r2SCAN predicts that RbMgPdF6 in Imma has a volume of the conventional unit cell of 564.5 Å³ and a number of atoms in the cell of 36.
PET-OMAD-S+D3(BJ) (machine-learned potential) gives C32H30O8S2 in P-1 a volume of the conventional unit cell (72 atoms) of 667.1 Å³.
r2SCAN+rVV10 gives Ti2FeSi2 in C2/m a volume of the conventional unit cell of 277.2 Å³ and a number of formula units Z of 4.
PBEsol predicts that Ta2TiW3Mo10 in Pmmm has a volume of the conventional unit cell of 249.8 Å³ and a number of atoms in the cell of 16.
MS1 gives tetragonal NbSrNO2 in P4mm, no. 99 a volume of the conventional unit cell of 72.17 Å³, a number of formula units Z of 1 and a volume per atom of 14.43 Å³.
MACE-MPA-0 (machine-learned potential) gives cubic CuPdLaCa in F-43m, no. 216 a volume of the conventional unit cell (Z = 4) of 380.9 Å³ and a volume per atom of 23.81 Å³.
revPBE predicts that monoclinic Ti5C2N3 in C2/m, no. 12 has a volume of the conventional unit cell of 199.3 Å³, a number of formula units Z of 2 and a volume per atom of 9.967 Å³.
GFN1-xTB (tight binding) gives monoclinic WZrS4 in P2/m, no. 10 (remark: doubtful: it relaxed to a cell whose proportions differ from the given one's by over 8%) a volume of the conventional unit cell of 114.0 Å³ and a number of formula units Z of 1.